We ran DFT-HSE06 on Br₅Rb₂V (I4mm) (ε = -2.4% along [001], all other strain components zero) and found that its largest spin moment on one atom is 1.993 μB.

When Al₉Co₄Er₁₁ (Cmmm) is calculated with DFT-r2SCAN, the shear modulus is 47 GPa and the Young's modulus is 116 GPa.

We ran r2SCAN+rVV10 on dilute-limit Nb incorporation in 1T-Se₂Ti (P3̄m1) (remark: it replaces Ti) and found that its heat of solution at saturation is 0.21 eV and its change of volume is -2.0 Å³ per solute atom.

We ran DFT-r2SCAN on V5Ge3 (P63/mcm) and found that its magnetisation is 0.17 T and its spin polarisation at Fermi level is 20 %.

When As₂Ca₂Mn (Cmc2₁) is calculated with r2SCAN and PBEsol+U, the elastic constant (C11) is 104 GPa, the elastic constant (C12) is 37.2 GPa, the elastic constant (C13) is 32.8 GPa, the elastic constant (C22) is 85.0 GPa, the elastic constant (C23) is 33.9 GPa and the elastic constant (C33) is 68.8 GPa.

When CoGaNiV (I4̄m2) is calculated with DFT-r2SCAN, the unscreened plasma energy of free electrons is 2.75 eV, the least unscreened plasma energy over polarisations is 2.53 eV, the lowest plasmon is 16.35 eV, the sunlight absorbed by an opaque piece is 49 %, the daylight through a 10 nm film is 14 % and the mean interband ε2 from 800 to 2500 nm is 16.

When Ag₂CoF₆Pd (P1̄) is calculated with r2SCAN+U shifted to the HSE06 gap, the refractive index at long wavelengths is 1.87, the electronic permittivity is 3.52, the refractive index at 589 nm is 1.96, the birefringence at long wavelengths is 0.085, the birefringence at 589 nm is 0.131 and the Abbe number is 11.

When ordered Cd₀.₂₅Zn₀.₇₅O (P3m1) is calculated with DFT-r2SCAN, the bulk over shear modulus is 4.27, the longitudinal sound speed is 5.39 km/s, the transverse sound speed is 2.28 km/s, the mean sound speed is 2.57 km/s, the Debye temperature is 328 K and the minimum lattice thermal conductivity is 1.0 W/(m K).

We ran DFT-r2SCAN on CoTi₂V₂ (I4/mmm) (remark: metallic, and in good metals electrons carry most of the heat) and found that its bulk over shear modulus is 2.49, its longitudinal sound speed is 6.29 km/s, its transverse sound speed is 3.22 km/s, its mean sound speed is 3.60 km/s, its Debye temperature is 446 K and its minimum lattice thermal conductivity is 1.2 W/(m K).

When AsGeNi₁₄ (P4/mmm) is calculated with DFT-r2SCAN, the states at the Fermi level is 1.00 per eV per atom.

We ran DFT-r2SCAN on Ir₅PtSc₆ (Cmmm) and found that its mean Bader basin volume (Sc) is 9.5 Å³, its mean Bader basin volume (Ir) is 24.1 Å³ and its mean Bader basin volume (Pt) is 23.7 Å³.

When an AlSb/GaSb heterostructure on AlAs₀.₃₇₅Sb₀.₆₂₅(110) is calculated with HSE06+SOC, the electron barrier from the first layer into the second is 0.0231 eV, the hole barrier from the first layer into the second is -0.408 eV, the theoretical first layer's gap is 0.966 eV and the theoretical second layer's gap is 0.581 eV. Experimentally, the interface of GaSb with AlSb has a conduction band offset of 0.487 eV (AlSb's edge is the higher, 300 K) and a valence band offset of 0.4 eV (GaSb's edge is the higher, 300 K).

We ran DFT-r2SCAN on BaCuO₅Pr₂ (P4/mbm) (300 K) and found that its median free path (heat carriers) is 14 nm, its median speed (heat carriers) is 2.5 km/s and its median lifetime (heat carriers) is 6.4 ps.

We ran DD-r2SCANH on InO₄V (Cmcm) (ε_biax = +3% in the (001) plane) and found that its theoretical smallest direct gap is 5.982 eV.

We ran r2SCAN+SOC on conduction electrons in F₇InSr₂ (P2₁/c) and found that its highest power factor over relaxation time (300 K) is 3.1 ×10¹⁰ W/(m K² s), its highest power factor over relaxation time (600 K) is 9.0 ×10¹⁰ W/(m K² s) and its highest power factor over relaxation time (900 K) is 16 ×10¹⁰ W/(m K² s).

We ran r2SCAN with HSE06 band edges on Er incorporated on the Sr sublattice (Er_Sr) in F₆MgSrZn (P3̄1c) (under the most favorable growth conditions for the defect) and found that its formation energy with Fermi level at valence band top (charge +1) is -3.83 eV, its formation energy with Fermi level at valence band top (charge 0) is 2.50 eV and its formation energy with Fermi level at valence band top (charge -1) is 9.89 eV.